First-principles data

r2SCAN meta-GGA gives triclinic CdGe2O5 (P-1, triclinic) a nearest-neighbour Ge–O distance of 1.75 Å and a nearest-neighbour Cd–O distance of 2.22 Å. r2SCAN meta-GGA gives monoclinic Ti6C3N2 (C2/m, monoclinic) a nearest-neighbour Ti–C distance of 2.03 Å and a nearest-neighbour Ti–N distance of 2.11 Å. r2SCAN meta-GGA gives rhombohedral NiCrTe3 (R-3, rhombohedral) a nearest-neighbour Ni–Te distance of 2.63 Å and a nearest-neighbour Cr–Te distance of 2.73 Å. r2SCAN meta-GGA predicts that orthorhombic Co5Ir3 (Cmmm, orthorhombic) has a nearest-neighbour Co–Ir distance of 2.54 Å. r2SCAN meta-GGA predicts that trigonal Y2Au4In3 (P-3m1, trigonal) has a nearest-neighbour Au–In distance of 2.91 Å and a nearest-neighbour Y–Au distance of 2.95 Å. r²SCAN+rVV10 gives KNaIrCl6 (P-31c) a nearest-neighbour Ir–Cl distance of 2.33 Å, a nearest-neighbour Na–Cl distance of 2.77 Å and a nearest-neighbour K–Cl distance of 3.05 Å. r2SCAN meta-GGA predicts that orthorhombic Co3Si4 (Pnma, orthorhombic) has a nearest-neighbour Co–Si distance of 2.18 Å. r2SCAN meta-GGA gives Sc7Bi (Fm-3m) a nearest-neighbour Sc–Bi distance of 3.26 Å and a NN Sc–Sc separation of 3.26 Å. r²SCAN+rVV10 gives Cs3Na2TiP3 (Cmce) a nearest-neighbour Ti–P distance of 2.40 Å, a nearest-neighbour Na–P distance of 2.84 Å, a nearest-neighbour Cs–P distance of 3.50 Å and a nearest-neighbour Cs–Na distance of 3.53 Å. r2SCAN meta-GGA predicts that tetragonal Y2NiPt3Ga4 (P-4m2, tetragonal) has a nearest-neighbour Ni–Ga distance of 2.45 Å, a nearest-neighbour Pt–Ga distance of 2.45 Å and a nearest-neighbour Y–Pt distance of 3.12 Å. r²SCAN+rVV10 gives triclinic C15H12AgF3N4O3S (P-1, triclinic) a nearest-neighbour N–H distance of 1.01 Å, a nearest-neighbour C–H distance of 1.08 Å, a nearest-neighbour C–N distance of 1.16 Å, a nearest-neighbour C–F distance of 1.33 Å, a NN C–C separation of 1.38 Å and a nearest-neighbour O–S distance of 1.45 Å. r2SCAN meta-GGA gives monoclinic V3CrRh6 (P21/m, monoclinic) a nearest-neighbour V–Rh distance of 2.59 Å, a nearest-neighbour Cr–Rh distance of 2.62 Å and a NN Rh–Rh separation of 2.63 Å. r2SCAN meta-GGA predicts that orthorhombic Sr2Pd3Au4 (Fmmm, orthorhombic) has a NN Pd–Pd separation of 2.75 Å, a NN Au–Au separation of 2.78 Å and a nearest-neighbour Sr–Au distance of 3.20 Å. r2SCAN meta-GGA predicts that tetragonal MnRhIr2 (I4/mmm, tetragonal) has a NN Ir–Ir separation of 2.69 Å and a nearest-neighbour Mn–Rh distance of 2.69 Å. r2SCAN meta-GGA predicts that HfFeAl (Imma) has a nearest-neighbour Fe–Al distance of 2.54 Å, a NN Fe–Fe separation of 2.54 Å and a nearest-neighbour Hf–Fe distance of 2.93 Å. r²SCAN+rVV10 gives HgAlSe (P-6m2) a nearest-neighbour Al–Se distance of 2.44 Å, a nearest-neighbour Hg–Al distance of 2.60 Å and a NN Hg–Hg separation of 3.69 Å.